{"compound": "Cs₂MgPd₂Se₄", "space_group": "Fmmm", "method": "HSEsol", "cell volume (36 atoms) [Å³]": 1069}
{"compound": "ScHf₂As", "space_group": "Cmcm", "method": "HSE06", "cell volume (Z = 4) [Å³]": 329.5}
{"compound": "β-platinum(IV) oxide", "space_group": "Pnnm", "method": "r2SCAN+U", "cell volume [Å³]": 64.32, "number of atoms in the cell": 6, "volume per atom [Å³]": 10.72}
{"compound": "CdZnS₂", "space_group": "P4/mmm", "method": "PET-OMAD-S (machine-learned potential)", "cell volume (4 atoms) [Å³]": 71.82, "volume per atom [Å³]": 17.96}
{"compound": "Zr₂Br₃Cl₅", "space_group": "P1", "method": "LDA", "cell volume [Å³]": 269.9, "number of atoms in the cell": 10}
{"compound": "BeZn3S4", "space_group": "R3m", "method": "PET-OMat-S (machine-learned potential)", "cell volume (hexagonal axes, 24 atoms) [Å³]": 450.2, "volume per atom [Å³]": 18.76}
{"compound": "Ag₉InSnBi", "space_group": "P3m1", "method": "PBE", "cell volume [Å³]": 238.7, "number of formula units Z": 1}
{"compound": "LiNbRhGa", "space_group": "F-43m", "method": "LDA", "cell volume (16 atoms) [Å³]": 218.6, "volume per atom [Å³]": 13.66}
{"compound": "Th3Si2", "space_group": "P4/mbm", "method": "PBE", "cell volume (Z = 2) [Å³]": 255.8}
{"compound": "La₂NiGa", "space_group": "P2₁/m", "method": "r2SCAN", "cell volume (8 atoms) [Å³]": 204.5}
{"compound": "NaNbO3", "space_group": "R32", "method": "r2SCAN", "cell volume (hexagonal axes, Z = 6) [Å³]": 378.6, "volume per atom [Å³]": 12.62}
{"compound": "YAg3Te3", "space_group": "R-3", "method": "r2SCAN", "cell volume (hexagonal axes) [Å³]": 1169, "number of formula units Z": 6, "volume per atom [Å³]": 27.83}
{"compound": "Ba2AcNbO6", "space_group": "R-3", "method": "r2SCAN", "cell volume (hexagonal axes, 30 atoms) [Å³]": 503.4, "volume per atom [Å³]": 16.78}
{"compound": "2H-silver nickelate", "space_group": "P6₃/mmc", "method": "MACE-MPA-0 (machine-learned potential)", "cell volume (Z = 2) [Å³]": 94.83}
{"compound": "TaBe₁₂", "space_group": "I4/mmm", "method": "r2SCAN", "cell volume [Å³]": 223.9, "number of atoms in the cell": 26}
{"compound": "HfW₂NbO₈", "space_group": "P2/m", "method": "r2SCAN", "cell volume (12 atoms) [Å³]": 140.4}
{"compound": "MgYNi₂Bi₂", "space_group": "P-3m1", "method": "LDA", "cell volume [Å³]": 115.1, "number of atoms in the cell": 6, "volume per atom [Å³]": 19.18}
{"compound": "Ni₉O₁₀", "space_group": "P-1", "method": "r2SCAN+U", "cell volume [Å³]": 178.8, "number of formula units Z": 1, "volume per atom [Å³]": 9.410}
{"compound": "CuAl", "space_group": "P4/mmm", "method": "r2SCAN", "cell volume [Å³]": 25.84, "number of formula units Z": 1, "volume per atom [Å³]": 12.92}
{"compound": "KGeBr3", "space_group": "R3c", "method": "r2SCAN+rVV10", "cell volume (hexagonal axes, 30 atoms) [Å³]": 1015, "volume per atom [Å³]": 33.82}
{"compound": "Hf₅Ge₂Si₃O₂₀", "space_group": "I4₁/amd", "method": "r2SCAN", "cell volume [Å³]": 1334, "number of formula units Z": 4}
{"compound": "ScZrRuRh", "space_group": "F-43m", "method": "r2SCAN+rVV10", "cell volume [Å³]": 268.5, "number of formula units Z": 4, "volume per atom [Å³]": 16.78}
{"compound": "CaNi₈Zn₄", "space_group": "I4/mmm", "method": "r2SCAN", "cell volume [Å³]": 327.9, "number of formula units Z": 2}
{"compound": "europium(II) sulfide (EuS)", "space_group": "Fm-3m", "method": "PBEsol", "cell volume (8 atoms) [Å³]": 186.5}
{"compound": "Cs₂Sb", "space_group": "Pnma", "method": "r2SCAN+rVV10", "cell volume (Z = 8) [Å³]": 1134}
{"compound": "EuSrS₂", "space_group": "P4/mmm", "method": "PBE", "cell volume (Z = 1) [Å³]": 106.2, "volume per atom [Å³]": 26.55}
{"compound": "Pb₆HgSe₃Te₄", "space_group": "R3m", "method": "HSE06", "cell volume (hexagonal axes) [Å³]": 1753, "number of formula units Z": 3}
{"compound": "uranium arsenide (UAs)", "space_group": "Pm-3m", "method": "PBE", "cell volume (2 atoms) [Å³]": 43.32, "volume per atom [Å³]": 21.66}
{"compound": "alpha-Bi2SeO5", "space_group": "Aem2", "method": "r2SCAN+D3(BJ)", "cell volume [Å³]": 1011, "number of atoms in the cell": 64}
{"compound": "MgCu₂Ga", "space_group": "P4/mmm", "method": "LDA", "cell volume [Å³]": 53.34, "number of formula units Z": 1}
{"compound": "In3AlP2As2", "space_group": "Pmm2", "method": "PBEsol", "cell volume [Å³]": 202.7, "number of formula units Z": 1}
{"compound": "indium monosulfide (InS)", "space_group": "C2/m", "method": "r2SCAN+D3(BJ)", "cell volume (8 atoms) [Å³]": 211.8}